Simulation summary

r2SCAN predicts that C2GaSbSc4 in P-6m2, #187 has an unscreened intraband plasma energy of 4.50 eV, a minimum principal-axis bare plasma energy ħω_p,min of 0.41 eV, a lowest plasmon frequency of 14.03 eV, a LSPR quality factor −ε′/ε″ (λ = 633 nm) of 0.10, an opaque-surface solar absorptance α_sol of 46 % and a daylight transmittance of a 10 nm film of 36 %.

r2SCAN gives Ag4SnP10 (silver tin phosphide) in R3m, #160 (remark: may be too low, without LO-TO splitting) a largest phonon frequency in the Brillouin zone of 490 cm^-1.

r2SCAN predicts that Y2Cu3Ga intermetallic in Fmmm, #69 has a DOS at EF of 0.62 per eV per atom.

r2SCAN predicts that the neutral germanium vacancy (V_Ge) in D03 Fe3Ge (at the Ge-rich extreme) (remark: ends as Fe on Ge's site beside a vacancy of Fe) has a defect formation energy without geometry optimisation of 2.51 eV.

r2SCAN gives a neutral oxygen self-interstitial (O_i) in Ba8IrO2 (barium iridium oxide) in P-1, #2 (33 atoms/cell) (remark: doubtful: the average over energy may be far from the value at the Fermi level itself, and can even change the other way) a DOS near EF (about ±0.4 eV) of 0.789 states/eV per atom.

N12 gives Rb3BrI2 in P-3m1 an atomic volume of 47.9 Å3/atom.

r2SCAN+rVV10 gives γ-GeSe an average phonon wavenumber of 138 cm^-1, a ΘD from the first moment of the phonon DOS of 266 K, a largest phonon band gap of 13 cm^-1, a ZPE of 25.8 meV/atom and a specific heat at constant volume at 298 K of 0.315 J/g·K.

r2SCAN+rVV10 predicts that Sr4Fe3IrSi4 (strontium iron iridium silicide) in Pm, #6 has an E_f of -0.39 eV/atom.

r2SCAN+rVV10 predicts that Fm-3m NaF(100) on Pc Ag2ZnSiS4(010) has a work of separation per unit area of 0.284 J/m^2, a shortest distance across the interface of 2.00 Å and an interface dipole (ID) of -1.31 eV.

HSE06 predicts that V5P6O24Te in P1 has a max abs(m) in V atomic spheres of 2.23 Bohr magnetons.

r2SCAN predicts that Sr2Pd4CuSn3 intermetallic in P-4m2, #115 has a DOS at EF of 0.47 per eV per atom.

r2SCAN+U gives SrLaCrO4 (strontium lanthanum chromium oxide) in I4mm, #107 (300 K) a single-grain lattice thermal conductivity κl (a axis, 100 nm grain) of 4.2 W/m-K, an intragrain lattice thermal conductivity along b for a grain size of 100 nm of 4.2 W/m-K and a grain-interior phonon thermal conductivity parallel to c at 100 nm grain size of 3.7 W/m-K.

r2SCAN+rVV10 predicts that beta-SSn has an axial strain εa (%) at a volume strain of 1% of 0.20, a percentage b-axis strain at 1% volumetric strain of 0.57 and a Δc/c (%) per 1% ΔV/V of 0.23.

r2SCAN gives the (001) surface plane of MnP-type TeZr (top layer Te, then Zr) an electron work function of 3.76 eV.

HSE06 predicts that the neutral thallium vacancy (V_Tl) in Li2TlI3 (lithium thallium iodide) in P-4m2, #115 (48-atom supercell, elemental reference states) (remark: doubtful: it includes the strain energy of another functional's geometry) has a formation energy E_f of 2.44 eV.

PBEsol predicts that Zr3PtCu2Zn3 intermetallic in P-62m, #189 has an atomic volume of 16.1 Å3/atom.

HSE06 predicts that C7Ge3Si4 in R3m, #160 has a transverse wave speed cT in a polycrystalline solid of 6.391 km/s and a θD from elastic constants of 943.0 K.

r2SCAN gives Na3Ca(CO3)(PO4) in P21/m an n-type DOS effective mass of 0.64 m0, an effective conduction band density of states (300 K) of 1.3e+19 per cm³, an E_CB2 − E_CB1 of 1.21 eV, a hole effective mass of 6.9 m0, a m*_DOS,h of 11 m0 and an effective density of states for holes at room temperature of 9.4e+20 per cm³.

PBEsol predicts that the (110) surface of RaPo in Fm-3m (12.9 Å film) has a surface energy of 0.50 J/m^2.

r2SCAN gives orthorhombic perovskite O3ScSm (600 K) a frequency below which phonons contribute 50% of κL in 100 nm grains of 67 cm^-1 and a frequency below which phonons contribute 90% of κL in 100 nm grains of 334 cm^-1.

r2SCAN predicts that Sr2AmNbO6 (strontium americium niobium oxide) in P21/c, #14 has a hole effective mass along the b axis of 3.7 m0, a hole effective mass along a direction 3° from [10−1] of 5.7 m0 and an effective mass of holes at 22° to the bc-plane normal of 7.2 m0.

HSE06 predicts that CoPSe in P21/c, #14 (P = 3 GPa) has an atomic volume of 14.4 Å3/atom.

GW (G0W0 from r2SCAN) gives AuCl3 (gold chloride) in P21/c, #14 ((001) plane strained biaxially by +2.25%, remaining dimensions unchanged) a photon energy at which the absorption coefficient reaches 10 μm⁻¹ of 3.636 eV, a reflectance at 589 nm of 12.71 %, a refractive index at a wavelength of 589 nm of 2.108, an optical extinction coefficient at a wavelength of 589 nm of 0.000, a refractive index at a wavelength of 193 nm of 1.449 and an optical extinction coefficient at a wavelength of 193 nm of 1.388.

r2SCAN+rVV10 shifted to the HSE06 gap predicts that NaMn(SCN)3·3H2O in P-3 has a RI (long-wavelength limit) of 1.81, an ε_inf of 3.28, a refractive index at a wavelength of 589 nm of 1.86, a Δn (long-wavelength limit) of 0.187, a double refraction for 589 nm light of 0.212 and a V-number of 23.

r2SCAN+U predicts that Co2Cr3O12 (cobalt chromium oxide) in Pbcn, #60 has a Vzz at the Co nucleus of 13.5 ×10²¹ V/m², an EFG asymmetry parameter η at the Co site of 0.05, a Co NQCC (absolute value) of 137 MHz and a highest NQR transition frequency for Co of 29.4 MHz.

r2SCAN with HSE06 band edges predicts that the phosphorus vacancy (V_P) in AsCd2P3Si2 in C2, #5 (4c site (0.25, 0.24, 0.3), most favorable growth conditions for this defect) (remark: further charges may be stable) has a defect formation energy at the valence band maximum (q = +3) of 1.34 eV, a defect formation energy at the valence band maximum (q = +2) of 1.48 eV, a defect formation energy at the valence band maximum (q = +1) of 1.54 eV, a defect formation energy at the valence band maximum (q = 0) of 2.34 eV, a defect formation energy at the valence band maximum (q = -1) of 3.32 eV and a defect formation energy at the valence band maximum (q = -2) of 5.26 eV.

r2SCAN+rVV10 gives Bi5FO7 in C2/m, #12 an electron m* (∥ b) of 0.62 m0, an electron mass 16° off the [10−1] direction of 0.98 m0 and an electron mass 6° off the [101] direction of 5.4 m0.

MACE-MPA-0 (machine-learned potential) predicts that CaAg2GaGe (calcium silver gallium germanide) in I4mm, #107 has a bulk modulus of 55 GPa.

r2SCAN predicts that Fr2NaCdF6 (francium sodium cadmium fluoride) in Fm-3m, #225 has a density of states at the Fermi energy including spin-orbit interaction of 0.72 per eV per atom.

r2SCAN predicts that Ru2Si in contact with silicon(110), with interfacial Sc has an interfacial energy of -0.86 J/m^2.

r2SCAN+D3(BJ) predicts that SSn2Te3 in Fmm2, #42 has a bulk modulus of 24 GPa.

r2SCAN gives Co2Ge3Se3 in R-3, #148 a mean Bader effective charge QB of Co of 0.08 e, a mean Bader effective charge QB of Ge of 0.49 e and a mean Bader effective charge QB of Se of -0.54 e.